Formula & Space group & Method & Unit cell volume (Z = 4) [Å³] & Volume per atom [Å³] \\
\hline
Pd3InSn & C2/m & SevenNet-0 (machine-learned potential) & 355.3 & 17.77 \\